| Formula | Space group | Case | Theory | Result |
|---|---|---|---|---|
| Cu$_{2}$InAlSe$_{4}$ | I$\bar{4}$ | - | r²SCAN | frequency of the strongest IR mode 343 cm^-1; integrated intensity of the strongest infrared absorption band 606 km/mol; sum of infrared (IR) band intensities 1501 km/mol; highest LO frequency of the IR-active modes 358 cm^-1 |
| Ca2Rh2Ga3 | C2/m | - | r²SCAN | electric field gradient (EFG) V$_{zz}$ at calcium nuclei -3.48 ×10²¹ V/m²; η of the EFG at Ca 0.20; modulus of the calcium nuclear quadrupole coupling e²Qq/h 3.43 MHz; max. NQR freq. (Ca) 0.733 MHz; electric field gradient (EFG) V$_{zz}$ at rhodium nuclei -11.1 ×10²¹ V/m²; η of the EFG at Rh 0.38 |
| Ga2AlAsSb2 | I-4m2 | -1% uniaxial strain along [110] | PBEsol | volume 21 Å^3/atom |
| monoclinic tungsten dioxide | - | (011) face, top layer O, then O and W$_{4}$O$_{4}$, from the bulk band edges | r2SCAN+U | valence band maximum below the vacuum level 5.2 eV |
| K$_{2}$CdSnTeSeS$_{2}$ | Cc | - | r2SCANh | total (electronic + ionic) dielectric constant 9 |
| Ca$_{3}$SiO | Imma | - | HSE06 | formation energy -1.5 eV atom⁻¹ |
| ZrGeO$_{4}$ (zirconium germanate) | I4$_{1}$/amd | absolute temperature 600 K | r²SCAN | percentage ratio of third-order to harmonic forces under classical thermal sampling 19; % of heat-carrying phonon scattering from 4ph processes 10; percentage of lattice thermal conductivity from wave-like tunnelling 11 |
| Sr$_{3}$CaCu$_{2}$O$_{6}$ | Cm | - | HSE06 | computed minimum direct band gap 3.33 eV |
| NaHf3N4 | R-3m | - | r²SCAN | volume 12 Å^3/atom |
| ZnGa$_{2}$SeS$_{3}$ | P1 | absolute temperature 600 K | r²SCAN | 50% quantile of the κ$_{L}$-weighted phonon frequency distribution 47 cm^-1; 90% quantile of the κ$_{L}$-weighted phonon frequency distribution 77 cm^-1 |
| Sc$_{2}$In$_{2}$As$_{3}$F$_{3}$ | C2 | - | r²SCAN | CBM effective mass 0.22 m_e |
| AgGa$_{6}$Al$_{2}$ | P$\bar{6}$m2 | - | r²SCAN | plasma frequency 9.70 eV; v$_{F}$,rms 13.2 ×10⁵ m/s; ρ·λ 7.48 ×10⁻¹⁶ Ω m²; lowest Drude plasma frequency 9.67 eV; maximum plasma energy ħω_p 9.76 eV; ρλ along the most favorable axis 7.35 ×10⁻¹⁶ Ω m² |